Compound; Space group; Case; Theory; Remark; Result; measured
orthorhombic Th₂Se₅; Pbcn, orthorhombic; -; AMSET without the carriers' screening of phonons (r2SCAN's bands fitted to HSE06's, with spin-orbit coupling); -; "Seebeck coefficient calculated with AMSET at 600 K and a hole concentration of 10¹⁹ cm⁻³ 494 uV/K; polar optical phonon scattering rate of holes in the pure crystal at 600 K 111.1 per ps; fraction of hole scattering due to polar phonons in the pure crystal at 600 K 67 %; p-type conductivity at p = 10¹⁹ cm⁻³ and 600 K (AMSET) 80 S/cm"; -
tetragonal KClF; I4/mmm, tetragonal; -; r2SCAN; -; average volume per atom 21.8 A^3/atom; -
orthorhombic SrMg₂Au₃; Cmcm, orthorhombic; -; r2SCAN; -; "shortest Mg–Au bond length 2.65 Å; smallest gold–gold separation d_min 2.74 Å; shortest Sr–Au bond length 3.18 Å"; -
tetragonal Ca₂GeSiN₄; I4̄, tetragonal; Al incorporated on the Ge sublattice (AlGe); r2SCAN with HSE06 band edges; -; "(3+/2+) defect level below the bottom of the conduction band 5.00 eV; (0/−) defect level above the top of the valence band 0.89 eV; (0/−) defect level below the bottom of the conduction band 4.12 eV"; -
hexagonal W₇MoSe₁₆; P6̄m2, hexagonal; -; HSE06; -; calculated energy gap 1.50 eV; -
tetragonal CuZn₂InSe₄; I4̄2m, tetragonal; Cr incorporated on the Zn sublattice (CrZn); r2SCAN with HSE06 band edges; -; "(2+/+) defect level above the top of the valence band 0.04 eV; (2+/+) defect level below the bottom of the conduction band 1.39 eV; (+/0) defect level above the top of the valence band 0.58 eV; (+/0) defect level below the bottom of the conduction band 0.85 eV"; -
monoclinic Y₂PtGa₃; Cm, monoclinic; -; r2SCAN; -; "average Bader volume per Y atom 15.7 Å^3; average Bader volume per Pt atom 27.3 Å^3; average Bader volume per Ga atom 20.1 Å^3"; -
rhombohedral NaTlBr₂; R3̄m, rhombohedral; -; r2SCAN+rVV10; -; ΔE_f -1.35 eV atom⁻¹; -
trigonal Bi₄As₂Se₃; P3̄m1, trigonal; Al interstitial defect (Alᵢ); a hydrogen-like model (on r2SCAN+rVV10's band mass); a hydrogen-like estimate; defect donor level below the conduction band edge 0.00 eV; -
tetragonal RbAlF₄; P4/mbm, tetragonal; mobile holes (h⁺); r2SCAN + spin-orbit coupling; The holes are so heavy that they may hop rather than move in bands, which the calculation assumes; "maximum PF/τ at room temperature 22 ×10¹⁰ W/(m K² s); maximum PF/τ at 600 K 28 ×10¹⁰ W/(m K² s); maximum PF/τ at 900 K 30 ×10¹⁰ W/(m K² s)"; -
monoclinic Nb₂VWAl₂; C2/m, monoclinic; -; SCAN; doubtful: it includes the strain energy of another functional's geometry; mixing energy relative to NbVAl and NbWAl in the Imma structure -13.28 meV per atom; -
triclinic CaMn(HAsO₄)₂·2H₂O; P1̄, triclinic; -; r2SCAN+U+rVV10; -; "distance to the convex hull 10 meV per atom; D_calc 3.18 g cm⁻³"; density = 3.05 g/cm³ (fluckite, measured specific gravity)
tetragonal PdPtZn₂; I4/mmm, tetragonal; -; r2SCAN; -; "D_calc 12.79 g cm⁻³; energy above the convex hull of competing phases -9 meV per atom; E_coh 3.81 eV atom⁻¹; total DOS at the Fermi energy 0.19 per eV per atom"; -
tetragonal SrLa₂Se₄; I4̄2d, tetragonal; T = 300 K; r2SCAN+rVV10; -; "κ_L along a 1.8 W/m-K; κ_L,b 1.8 W/m-K; c-axis lattice thermal conductivity 1.8 W/m-K"; -
monoclinic Li₂Ni₃F₈; C2/m, monoclinic; -; Boltzmann equation in r2SCAN; without scattering by spins; "r2SCAN anisotropy ratio (max/min) of the lattice thermal conductivity κ_L at room temperature 3.35; smallest principal value of the lattice thermal conductivity tensor at room temperature calculated with the r²SCAN functional 3.75 W/m-K; lattice thermal conductivity (κ_xx + κ_yy + κ_zz)/3 at room temperature (r2SCAN, BTE) 9.41 W/m-K"; -
orthorhombic Ge₂SeS; Pmc2₁, orthorhombic; -; HSE06; -; "optical permittivity ε_opt 11.4; refractive index 3.37; Δn 0.131; reflectance R (hν < E_g) 0.294; electronic polarisability 16.6 Å³ per formula unit"; -